Computed values

r²SCAN+rVV10 gives the indium tin selenide In$_3$SnSe$_4$ (I4/mmm, #139) an interband contribution to ε$_2$ at 3 eV of 23 and an interband contribution to ε$_2$ at 5 eV of 7.0.

r²SCAN gives intermetallic Ti$_2$Pd$_5$Pt$_5$ (C2/m, #12) an interband contribution to ε$_2$ at 0.5 eV of 84, an interband contribution to ε$_2$ at 0.75 eV of 66, an interband contribution to ε$_2$ at 1 eV of 57, an interband contribution to ε$_2$ at 1.25 eV of 47, an interband contribution to ε$_2$ at 1.5 eV of 45 and an interband contribution to ε$_2$ at 2 eV of 38.

r²SCAN predicts that Zr4RhC2 (Cmcm) has an interband contribution to ε$_2$ at 3 eV of 13 and an interband contribution to ε$_2$ at 5 eV of 10.

r²SCAN gives Ti$_8$Al$_4$CN$_3$ (P$\bar{3}$m1, #164) an interband contribution to ε$_2$ at 0.5 eV of 39, an interband contribution to ε$_2$ at 0.75 eV of 28, an interband contribution to ε$_2$ at 1 eV of 28, an interband contribution to ε$_2$ at 1.25 eV of 25, an interband contribution to ε$_2$ at 1.5 eV of 21 and an interband contribution to ε$_2$ at 2 eV of 15.

r²SCAN predicts that the scandium iridium oxide Sc$_3$IrO (Pm$\bar{3}$m, #221) has an interband contribution to ε$_2$ at 3 eV of 7.2 and an interband contribution to ε$_2$ at 5 eV of 5.4.

r²SCAN predicts that intermetallic Sc$_4$Pd$_4$Pt$_5$ (I4/m, #87) has an interband contribution to ε$_2$ at 3 eV of 16 and an interband contribution to ε$_2$ at 5 eV of 10.

r²SCAN gives perovskite-type Rh3DyB an interband contribution to ε$_2$ at 0.5 eV of 18, an interband contribution to ε$_2$ at 0.75 eV of 13, an interband contribution to ε$_2$ at 1 eV of 11, an interband contribution to ε$_2$ at 1.25 eV of 17, an interband contribution to ε$_2$ at 1.5 eV of 16 and an interband contribution to ε$_2$ at 2 eV of 27.

r²SCAN predicts that the barium nickel silicide Ba$_2$NiSi$_3$ (P$\bar{6}$2m, #189) has an interband contribution to ε$_2$ at 0.5 eV of 21, an interband contribution to ε$_2$ at 0.75 eV of 20, an interband contribution to ε$_2$ at 1 eV of 12, an interband contribution to ε$_2$ at 1.25 eV of 16, an interband contribution to ε$_2$ at 1.5 eV of 12 and an interband contribution to ε$_2$ at 2 eV of 7.9.

r²SCAN predicts that the calcium zinc gallium germanide Ca$_2$Zn$_4$GaGe$_3$ (P$\bar{4}$m2, #115) has an interband contribution to ε$_2$ at 0.5 eV of 19, an interband contribution to ε$_2$ at 0.75 eV of 20, an interband contribution to ε$_2$ at 1 eV of 14, an interband contribution to ε$_2$ at 1.25 eV of 11, an interband contribution to ε$_2$ at 1.5 eV of 11 and an interband contribution to ε$_2$ at 2 eV of 20.

r²SCAN gives the titanium niobium carbide TiNbC (R$\bar{3}$m, #166) an interband contribution to ε$_2$ at 3 eV of 12 and an interband contribution to ε$_2$ at 5 eV of 11.

r²SCAN gives intermetallic Cu$_4$Au$_3$Zn$_4$ (Immm, #71) an interband contribution to ε$_2$ at 3 eV of 8.1 and an interband contribution to ε$_2$ at 5 eV of 5.1.

r²SCAN+rVV10 predicts that Nb$_2$WSeS$_5$ (Cm, #8) has an interband contribution to ε$_2$ at 3 eV of 12 and an interband contribution to ε$_2$ at 5 eV of 12.